With DFT-r2SCAN, we obtain for Sc2MnGa8 (P4/mmm) a hull distance of 8 meV atom⁻¹, a cohesion energy of 3.51 eV per atom, a N(E_F) of 0.35 per eV per atom, a bare Sommerfeld coefficient of 9.1 mJ/(mol K²) and a density ρ of 6.34 g cm⁻³. Calculations on orthorhombic GaZnBa (Imm2, no. 44) with DFT-r2SCAN yield a hull distance of 42 meV atom⁻¹, a cohesion energy of 2.49 eV per atom, a N(E_F) of 0.43 per eV per atom, a bare Sommerfeld coefficient of 3.03 mJ/(mol K²) and a density ρ of 5.73 g cm⁻³. Calculations on Ga2MoO6 (P42/mnm) with DFT-r2SCAN yield a S_vib at 50 K of 9.0 J/(mol K), a S_vib at 100 K of 35.1 J/(mol K), a S_vib at 200 K of 99.9 J/(mol K), a S_vib at 298 K of 159.3 J/(mol K), a S_vib at 600 K of 292.5 J/(mol K) and a S_vib at 1000 K of 401.4 J/(mol K). With DFT-r2SCAN, we obtain for hexagonal AlZnMg (P-62m, no. 189) a hull distance of 19 meV atom⁻¹, a cohesion energy of 2.33 eV per atom, a N(E_F) of 0.32 per eV per atom, a bare Sommerfeld coefficient of 2.28 mJ/(mol K²) and a density ρ of 3.69 g cm⁻³. As measured, Ti2GeC (P63/mmc) has a Sommerfeld coefficient of 4.8 mJ/(mol K²) (MAX phase, low-temperature heat capacity). Calculations on Ti2GeC MAX phase (P63/mmc, no. 194) with DFT-r2SCAN yield a superconducting energy gap of 0.028 meV, a London penetration depth λ_L of 49 nm, a coherence length ξ of 2900 nm, a γ (with electron-phonon mass enhancement) of 5.4 mJ/(K² mol of formula units), a sum of the spin-up and spin-down DOS at the Fermi energy of 0.42 per eV per atom and an unscreened plasma frequency of 4.7 eV. Calculations on VCr2Pd9 (P4/mmm) with DFT-r2SCAN yield a hull distance of 2 meV atom⁻¹, a cohesion energy of 4.24 eV per atom, a N(E_F) of 1.03 per eV per atom, a bare Sommerfeld coefficient of 29.2 mJ/(mol K²) and a density ρ of 10.47 g cm⁻³. With PBEsol+DMFT, we obtain for tetragonal Ni4Ir3W (I4/mmm, no. 139) an electronic specific heat coefficient C_el/T of 19.080 mJ/(mol K²). With PBEsol+DMFT, we obtain for trigonal W2NiCoP4 (P-3m1, no. 164) an electronic specific heat coefficient C_el/T of 7.488 mJ/(mol K²).